When Ta2Nb7 (C2/m) is calculated with r²SCAN, the ΔE_hull is 3 meV atom⁻¹, the cohesive energy of the solid is 6.77 eV per atom, the density of states at the Fermi energy is 1.34 per eV per atom, the bare linear specific-heat coefficient γb is 28.35 mJ/(mol K²), the mass density is 10.36 g/cm³ and the formation energy per atom including spin-orbit coupling is -0.002 eV per atom.